First-principles data

At the MACE-MPA-0 (machine-learned potential) level, Ba4Sr6NiPd [Pmmm, #47] shows a formation energy of -0.11 eV per atom.

According to r2SCAN meta-GGA, YCo2In [Pmma, #51] has a formation energy of -0.29 eV per atom.

According to DFT-LDA, W4Nb2C3Si3 [P3m1, #156] has a formation energy of -0.18 eV per atom.

According to r2SCAN meta-GGA, UCrC2 [Pnma] has a formation energy of -0.21 eV per atom.